First-principles data

Task: estimate the r2SCAN result for U3Pd2Ga9 (space group Immm).
Answer: unit cell volume 522.2 Å³, number of formula units Z 2 and volume per atom 18.65 Å³

Q: What does r2SCAN give for EuClF (space group P4/nmm)?
A: The unit cell volume (Z = 2) is 116.5 Å³.

Task: estimate the PBEsol result for brownmillerite-type Sr₂In₂O₅.
Answer: unit cell volume 558.0 Å³, number of atoms in the cell 36 and volume per atom 15.50 Å³

Q: What does r2SCAN give for aluminum uranium oxide (Al₂UO₆) (space group P-31m)?
A: The unit cell volume (9 atoms) is 93.69 Å³.

Q: What does PBEsol give for TiCu₂ intermetallic (space group Cmcm)?
A: The unit cell volume is 156.2 Å³ and the number of atoms in the cell is 12.

Task: estimate the PBEsol result for CaNiAu intermetallic (space group Imma).
Answer: unit cell volume 210.2 Å³, number of formula units Z 4 and volume per atom 17.51 Å³

Task: estimate the MACE-MPA-0+D3(BJ) (machine-learned potential) result for ZrSSe (space group P3m1).
Answer: unit cell volume (Z = 1) 70.07 Å³ and volume per atom 23.36 Å³

Task: estimate the r2SCAN result for silver indium iodide (AgIn₂I₃) (space group Pnma).
Answer: unit cell volume (24 atoms) 915.1 Å³

Q: What does PW91 give for W₂MoSi₄Ge₂ (space group C2)?
A: The unit cell volume (18 atoms) is 257.2 Å³ and the volume per atom is 14.29 Å³.

Task: estimate the r2SCAN result for orthorhombic PtSi (space group Pnma).
Answer: unit cell volume 120.8 Å³ and number of atoms in the cell 8

Task: estimate the r2SCAN result for strontium zirconium oxide (Sr₃ZrO₅) (space group Pnma).
Answer: unit cell volume 579.6 Å³ and number of formula units Z 4

Task: estimate the PBEsol result for wurtzite aluminum antimonide (space group P6₃mc).
Answer: unit cell volume (Z = 2) 117.3 Å³

Q: What does rev-vdW-DF2 give for monoclinic silicon arsenide?
A: The unit cell volume (24 atoms) is 551.5 Å³ and the volume per atom is 22.98 Å³.

Q: What does r2SCAN+rVV10 give for CrSeCl (space group Pmmn)?
A: The unit cell volume (Z = 2) is 128.3 Å³.

Task: estimate the LDA result for Y2Pb (space group P4/nmm).
Answer: unit cell volume (Z = 2) 167.0 Å³ and volume per atom 27.84 Å³

Q: What does r2SCAN give for Mg2PbHg4Te7 (space group R3m)?
A: The unit cell volume (hexagonal axes) is 1536 Å³ and the number of atoms in the cell is 42.

Task: estimate the PBE result for rhodium metal (space group Fm-3m).
Answer: unit cell volume 56.16 Å³ and number of atoms in the cell 4

Task: estimate the r2SCAN result for cadmium iron telluride (CdFe₂Te₄) (space group I-42m).
Answer: unit cell volume (Z = 2) 436.9 Å³ and volume per atom 31.21 Å³

Task: estimate the r2SCAN result for lithium gallate (space group P2₁2₁2₁).
Answer: unit cell volume 520.3 Å³ and number of formula units Z 12

Task: estimate the r2SCAN result for CaY₄Pd₅ intermetallic (space group P4/mmm).
Answer: unit cell volume 215.3 Å³, number of formula units Z 1 and volume per atom 21.53 Å³

Task: estimate the r2SCAN result for Zn₃Ga₇ intermetallic (space group C2/m).
Answer: unit cell volume (Z = 2) 345.0 Å³

Q: What does r2SCAN+D3(BJ) give for tin platinum selenide (SnPtSe₄) (space group P-3m1)?
A: The unit cell volume (Z = 1) is 142.4 Å³.

Q: What does r2SCAN give for strontium hafnium tin oxide (Sr₂HfSnO₆) (space group I4/m)?
A: The unit cell volume is 269.0 Å³, the number of atoms in the cell is 20 and the volume per atom is 13.45 Å³.

Task: estimate the PBEsol result for Hf₂V₃Cu intermetallic (space group R-3m).
Answer: unit cell volume (hexagonal axes, Z = 3) 277.1 Å³

Task: estimate the r2SCAN result for Sb₃AsN₄O₄ (space group P1).
Answer: unit cell volume (Z = 1) 224.5 Å³

Q: What does MACE-MPA-0+D3(BJ) (machine-learned potential) give for arsenic selenide (space group C2/m)?
A: The unit cell volume is 485.6 Å³, the number of atoms in the cell is 20 and the volume per atom is 24.28 Å³.

Q: What does OFR2 give for scandium silver silicide (ScAgSi₂) (space group P4/nmm)?
A: The unit cell volume is 133.7 Å³ and the number of atoms in the cell is 8.

Task: estimate the PBEsol result for tungsten rhenium nitride (WRe₂N) (space group P-6m2).
Answer: unit cell volume 98.96 Å³ and number of atoms in the cell 8

Task: estimate the PBEsol result for PtPdSi2 (space group Pmc21).
Answer: unit cell volume 118.8 Å³ and number of formula units Z 2

Q: What does rVV10 give for InGaS2Se (space group Cmc21)?
A: The unit cell volume (20 atoms) is 485.4 Å³.

Q: What does PBE give for CdZn2S2Se (space group Imm2)?
A: The unit cell volume (Z = 2) is 276.4 Å³.

Task: estimate the HSE06 result for nickel antimonide (Ni₅Sb) (space group Cmmm).
Answer: unit cell volume 141.1 Å³ and number of formula units Z 2